Calculated properties

| compound | space group | system | method | result |
|---|---|---|---|---|
| rhombohedral cadmium dichloride (CdCl2) | R-3m, no. 166 | - | r2SCAN+rVV10 | density of states effective mass for electrons 0.38 m_e; effective density of states for electrons at T = 300 K 5.8e+18 cm⁻³; energy separation to the next conduction band 2.52 eV; hole mass 1.7 m_e; hole DOS effective mass 12 m_e; effective density of states in the valence band at 300 K 1e+21 cm⁻³ |
| monoclinic Cs8O3Cl2 | C2/m, no. 12 | - | r2SCAN+rVV10 | electron effective mass 0.47 m_e |
| Ag2NiCuAl6 | Amm2 | on the lattice of Ru2NiCuAl6 | DFT-r2SCAN | average nearest-neighbor distance 2.529 Å; average of the 14 shortest interatomic distances from the Ag site 2.766 Å |
| AlSiTe | R-3m | - | HSE06, on optB86b-vdW's cells | ΔE_g^HSE06 (in-plane strain ε = +1%) 3.0 meV |
| orthorhombic NaTiVS3 | Cmcm, no. 63 | - | DFT-r2SCAN | magnetization M 0.0 μ_B/atom |
| triclinic C12H24Cl2CuMn2N4O8 | P-1, no. 2 | - | r2SCAN+rVV10 | mean combined spin moment of each Cu atom and the polarization it induces 1 Bohr magnetons; mean combined spin moment of each Mn atom and the polarization it induces 5 Bohr magnetons |
| tetragonal LaCuBi2 | P4/nmm, no. 129 | - | DFT-HSE06 | lowest optical-branch frequency at the BZ center (negative for an imaginary mode) 30.68 cm-1 |
| Ni9ZnSb2 | P4/mmm | - | DFT-r2SCAN | magnetization M 0.1 μ_B/atom |
| monoclinic Ba8V7O22 | C2/m, no. 12 | - | r2SCAN+U | E_form -3.0 eV atom⁻¹ |
| tetragonal La10Ga5Cl4 | I4/mcm, no. 140 | - | r2SCAN+rVV10 | computed E_gap 0.0 eV |
| Cs2MnSiS4 | Fddd | - | r2SCAN+rVV10 | computed E_gap 2.6 eV |
| orthorhombic Ba3La2Cr2Ti3O15 | Cmmm, no. 65 | - | r2SCAN+U | hole effective mass along the a axis 3.4 m_e; hole effective mass along the c axis 7.7 m_e |